DFT results

[r2SCAN] BaRu(BO3)2 in R-3: magnetic moment per atom = 0.00 μ_B/atom
[r2SCAN + spin-orbit coupling] CaPbO3 in Pnma, holes (remark: The undoped crystal's own electrons and holes change the coefficient by 10 μV/K or more up to 10¹⁸ per cm³ at 900 K, and the second set's often at heavier doping and lower temperature too. Those values hang on the gap, and on giving electrons and holes the same relaxation time. r2SCAN usually makes a gap too narrow. HSE06 gives these bands a gap of 1.70 eV): 900 K Seebeck coefficient when doped to 1e+18 carriers per cubic centimeter = 725 μV/K, 900 K Seebeck coefficient when doped to 1e+19 carriers per cubic centimeter = 606 μV/K, 900 K Seebeck coefficient when doped to 1e+20 carriers per cubic centimeter = 409 μV/K, 900 K Seebeck coefficient when doped to 1e+21 carriers per cubic centimeter = 215 μV/K
[r2SCAN+rVV10] Rb2BaNpSe4 in P2/m: E_coh per atom = 4.22 eV atom⁻¹, mass per unit volume = 5.22 g/cc, E_form (SOC) = -1.777 eV atom⁻¹
[HSE06] W2N in P6_3/mmc: calculated band gap Eg = 0.00 eV
[r2SCAN+U] FeTiMoO6 in P4_2nm: nearest-neighbour Mo–O distance = 1.89 Å, nearest-neighbour Ti–O distance = 1.94 Å, nearest-neighbour Fe–O distance = 2.07 Å
[PET-MAD-S 1.6 (machine-learned potential)] CuInSTe(010) slab in Cc, t_film = 8.2 Å: surface energy per unit area = 0.41 J/m²
[AM05] Sr2BaIn in P4mm (remark: doubtful: it relaxed to a cell whose proportions differ from the given one's by over 8%): lowest optical-branch frequency at the BZ center (negative for an imaginary mode) = 58.12 1/cm
[r2SCAN shifted to the HSE06 gap] RaGd2F8 in C2/m: long-wavelength refractive index = 1.55, high-frequency relative permittivity = 2.41, index of refraction at 589 nm = 1.56, Δn(λ → ∞) = 0.016, birefringence Δn at 589 nm = 0.016, Vd = 110
[r2SCAN+rVV10 shifted to the HSE06 gap] Cs3Cd2GeCl9 in P-3m1: calculated excess of the optical onset over the energy gap = 1.11 eV, photon energy at which the direct absorption coefficient reaches 10 μm⁻¹ = 3.62 eV, α at 589 nm (direct transitions only) = 0.00 per μm, η_max of an ideal 0.5 μm thick solar cell (direct transitions only) = 0.6 %
[r2SCAN] Ti5O2 in C2/c: mass per unit volume = 4.98 g/cc, decomposition energy (negative if stable) = 15 meV per atom, E_coh per atom = 5.87 eV atom⁻¹, DOS at the Fermi level = 0.39 per eV per atom
[r2SCAN] HfMn2Ga4 in I4/mmm: magnitude of ms(Mn) with SOC = 3.24 Bohr magnetons
[r2SCAN] Sr5V2N6 in C2/c: average Bader charge of Sr = 1.44 e, average Bader charge of V = 1.66 e, average Bader charge of N = -1.75 e
[r2SCAN + spin-orbit coupling] SrF4 in C2/m, electrons (remark: The electrons are so heavy that they may hop rather than move in bands, which the calculation assumes): 300 K Seebeck coefficient when doped to 1e+18 carriers per cubic centimeter = -876 μV/K, 300 K Seebeck coefficient when doped to 1e+19 carriers per cubic centimeter = -678 μV/K, 300 K Seebeck coefficient when doped to 1e+20 carriers per cubic centimeter = -480 μV/K, 300 K Seebeck coefficient when doped to 1e+21 carriers per cubic centimeter = -281 μV/K
[r2SCAN+rVV10] TmAgTe2 in P-42_1m: VBM-referenced center of mass of the occupied Te 5p partial DOS = -2.75 eV
[r2SCAN+rVV10] C16H10Fe2N2O5S in P-1: EFG tensor eigenvalue Vzz for S = 15.5 ×10²¹ V/m², asymmetry parameter η of the S EFG tensor = 0.65, magnitude of e²qQ/h at the S site = 26.0 MHz, maximum sulfur nuclear quadrupole resonance (NQR) frequency = 13.9 MHz
[r2SCAN+rVV10] Na2BCl5 in Cm: conduction-band effective mass at 4° from the c axis = 9.4 m₀, b-axis electron effective mass = 11 m₀, effective electron mass at 4° to the a* axis = 28 m₀
[r2SCAN] Y2CoGe2 in C2/m: C44 = 64.9 GPa, C55 = 57.5 GPa, C66 = 72.6 GPa, C15 = 2.6 GPa, C25 = 0.6 GPa, C35 = 4.8 GPa
[r2SCAN] Hf2Ti19Al39 in Pmmm, H interstitial defect: H–host binding energy for a single guest atom = 0.88 eV, volume occupied by a single inserted H atom = 0.1 Å³, Δμ_tot of the cell upon incorporation of a single H atom = 0.38 Bohr magnetons
[r2SCAN+U+rVV10] K3Mo2Br9 in P63/m: hull distance = 0.0 meV per atom, mass per unit volume = 3.90 g/cc
[PET-OMat corrected by r2SCAN+U, by classical dynamics] Co2P5O16 in P2/c: mean linear thermal expansion coefficient from 300 to 1200 K by molecular dynamics with a DFT-corrected potential = 10.7 ×10⁻⁶ K⁻¹
[PBEsol] ordered Cs2Mo0.5W0.5O2S2 in C2: effective mass of electrons = 2.07 m₀
[r2SCAN+rVV10] BaMnP in P4/nmm (remark: metallic, and in good metals electrons carry most of the heat): ratio of bulk to shear moduli (K/G) = 1.65, longitudinal wave velocity = 3.65 km s⁻¹, transverse wave speed cT = 2.12 km s⁻¹, Debye-averaged speed of sound = 2.35 km s⁻¹, ΘD = 232 K, minimum lattice thermal conductivity κ_min = 0.48 W/(m·K)
[r2SCAN+rVV10] SrBiAlS4 in P2_1/m: occupation n_6s per Bi atom = 2.0, VBM-referenced center of mass of the occupied Bi 6s partial DOS = -9.72 eV, occupation n_6p per Bi atom = 2.1, occupation n_3p per Al atom = 1.7, occupation n_3p per S atom = 4.9, VBM-referenced center of mass of the occupied S 3p partial DOS = -1.97 eV
[r2SCAN+rVV10] Cs3AlTe3 in P21/c: phonon cut-off frequency ν_max = 329 1/cm, mean phonon frequency = 96 1/cm, Debye temperature from the mean lattice vibrational frequency = 184 K, width of the largest phonon bandgap = 92 1/cm, zero-point energy = 17.9 meV per atom, specific heat at constant volume at 298 K = 0.209 J/g·K